DFT results

GGA-PBEsol predicts that LaYSiN2O2 [P3m1, no. 156] has a cell volume V (7 atoms) of 113.7 Å³.

PET-OMat-S (machine-learned potential) predicts that Nb5In [P-62m, no. 189] has a cell volume V of 114.5 Å³ and a number of atoms in the cell of 6.

r²SCAN predicts that W4OsC3 [R-3m, no. 166] has a cell volume V (hexagonal axes, Z = 6) of 558.2 Å³.

GGA-PBEsol gives DyTlSe2 [R-3m] a cell volume V (hexagonal axes, Z = 3) of 332.0 Å³.

r²SCAN gives Ba6Ge [P-31m, no. 162] a cell volume V (7 atoms) of 435.1 Å³ and a volume per atom of 62.15 Å³.

HSE predicts that In2Ga2P3As [Cmm2, no. 35] has a cell volume V of 377.3 Å³ and a number of formula units Z of 2.

r²SCAN gives YSe [P-6m2, no. 187] a cell volume V of 49.20 Å³, a number of atoms in the cell of 2 and a volume per atom of 24.60 Å³.

r²SCAN gives Pt2Si3 [P63/mmc, no. 194] a cell volume V of 159.0 Å³, a number of atoms in the cell of 10 and a volume per atom of 15.90 Å³.